r2SCAN+rVV10 gives CaIrGaAl (R3m) (remark: doubtful: it includes the strain energy of another functional's geometry) a ΔE_f of -0.67 eV atom⁻¹.

r2SCAN gives ScRhNiCd (F-43m) a ΔE_f of -0.48 eV atom⁻¹.

SCAN gives ScHfN (P-6m2) (remark: doubtful: it includes the strain energy of another functional's geometry) a ΔE_f of -1.39 eV atom⁻¹.

r2SCAN gives K8(H6TeO6)(P8O24)·2H2O (P-1) a ΔE_f of -1.99 eV atom⁻¹.

r2SCAN gives CsRbV2N4 (F-43m) a ΔE_f of -0.96 eV atom⁻¹.

r2SCAN+rVV10 predicts that CsGdCdSe3 (Cmcm) has a ΔE_f of -1.59 eV atom⁻¹.

LDA predicts that Ti2SSe2Te (P3m1) has a ΔE_f of -1.12 eV atom⁻¹.

HSE06 gives HfMn2Hg3 (P4/mmm) a ΔE_f of -0.07 eV atom⁻¹.

r2SCAN-L predicts that PdAu3Sb6 (P3m1) (remark: doubtful: it includes the strain energy of another functional's geometry) has a ΔE_f of 0.04 eV atom⁻¹.

r2SCAN+rVV10 predicts that CaCdAlAsS2 (R3m) has a ΔE_f of -1.27 eV atom⁻¹.

r2SCAN+rVV10 predicts that KNa2P (Pmmn) has a ΔE_f of -0.42 eV atom⁻¹.

r2SCAN predicts that Ca3Y3N5 (P-1) has a ΔE_f of -1.41 eV atom⁻¹.